Calculated properties

Within r2SCAN, FeNi8 (space group I4/mmm) is found to have a cell volume V of 191.2 Å³ and a number of formula units Z of 2. trigonal RbHf5N6 (space group P-3m1) was studied in r2SCAN, where its cell volume V equals 155.6 Å³ and its number of atoms in the cell equals 12. trigonal TiNb2AlC2 (space group P3m1) was studied in r2SCAN, where its cell volume V equals 158.1 Å³ and its number of formula units Z equals 2. hcp Dy (space group P63/mmc) was studied in rev-vdW-DF2, where its cell volume V equals 61.04 Å³, its number of atoms in the cell equals 2 and its volume per atom equals 30.52 Å³. Within revPBE, double perovskite Ba2MgWO6 (space group Fm-3m) is found to have a cell volume V of 559.2 Å³ and a number of formula units Z of 4. cubic Ag3VSe4 (space group P-43m) was studied in r2SCAN, where its cell volume V equals 234.1 Å³, its number of atoms in the cell equals 8 and its volume per atom equals 29.26 Å³. Within PBEsol, ZnAg5 (space group P4/mmm) is found to have a cell volume V of 97.05 Å³ and a number of formula units Z of 1. CrB-type CaSi (space group Cmcm) was studied in PBEsol, where its cell volume V equals 184.5 Å³, its number of formula units Z equals 4 and its volume per atom equals 23.07 Å³. Within r2SCAN+rVV10, LiCa2ICl3F (space group P-1) is found to have a cell volume V (16 atoms) of 488.3 Å³. orthorhombic CrFe2Si3 (space group Cmmm) was studied in PBEsol, where its cell volume V (12 atoms) equals 158.7 Å³. monoclinic Ca2AlCl7 (space group C2) was studied in r2SCAN, where its cell volume V equals 561.6 Å³ and its number of formula units Z equals 2. Within r2SCAN, monoclinic Cs5Au5HgBi4 (space group P2/m) is found to have a cell volume V of 636.6 Å³ and a number of atoms in the cell of 15.